DFT-r2SCAN gives LaAu2 in No. 141 a La 5d PDOS per atom integrated over occupied states of 2.1, a centroid of the occupied La 5d PDOS (E_F = 0) of -2.81 eV, a La 4f PDOS per atom integrated over occupied states of 0.2, a centroid of the occupied La 4f PDOS (E_F = 0) of -2.66 eV, an Au 5d PDOS per atom integrated over occupied states of 9.6 and a centroid of the occupied Au 5d PDOS (E_F = 0) of -4.87 eV.
r2SCAN+rVV10 predicts that Y4GeBi2 in I-42d has a m(Y) of 0.21 μ_B, a m(Ge) of -0.06 μ_B and a m(Bi) of -0.04 μ_B.
DFT-HSE06 gives BaHgBe2F8 in No. 12 a calculated smallest direct gap of 5.93 eV, a calculated energy gap including spin-orbit interaction of 5.53 eV and a calculated minimum vertical band gap in the presence of SOC of 5.78 eV.
DFT-HSE06 predicts that K2Ag4S3 in No. 12 has a calculated band gap E_g of 0.9 eV.